Simulation summary

trigonal InGeTe3 (No. 162)
functional: r2SCAN+rVV10
average frequency weighted by the In partial VDOS: 93 cm⁻¹
average frequency weighted by the Ge partial VDOS: 190 cm⁻¹
average frequency weighted by the Te partial VDOS: 98 cm⁻¹

CuMnGaSe3 (Cm)
functional: r²SCAN
average frequency weighted by the Cu partial VDOS: 117 cm⁻¹
average frequency weighted by the Mn partial VDOS: 162 cm⁻¹
average frequency weighted by the Ga partial VDOS: 170 cm⁻¹
average frequency weighted by the Se partial VDOS: 155 cm⁻¹